Calculated properties

Within PBEsol+DMFT, Pd3Cu3Sn2 intermetallic (space group Pmmm) is found to have an electronic specific heat coefficient Cel/T of 7.592 mJ/(mol K²). Sc6Pd5Bi intermetallic (space group Immm) was studied in r2SCAN, where its convex hull distance ΔE_hull equals 76 meV atom⁻¹, its cohesive energy Ec equals 4.74 eV/atom, its N(EF) equals 0.51 per eV per atom, its unrenormalized Sommerfeld coefficient γ0 equals 14.4 mJ/(mol K²), its volumetric mass density equals 7.36 g/cm³ and its ΔHf (incl. SOC) equals -0.813 eV/atom.